Computed values

## Cu2InSnSb2 (#160)
rev-vdW-DF2 results
cell volume (hexagonal axes): 426.1 Å³
number of atoms in the cell: 18

## GeSiO4 (Cmmm)
PET-OMat-S (machine-learned potential) results
unit cell volume: 106.4 Å³
number of formula units Z: 2

## ZrNiSi2 (Pmn21)
DFT-PBE results
unit cell volume (Z = 2): 115.8 Å³

## ZrSnSi2O8 (#71)
rigid-ion Morse (force field) results
volume of the unit cell (Z = 2): 247.5 Å³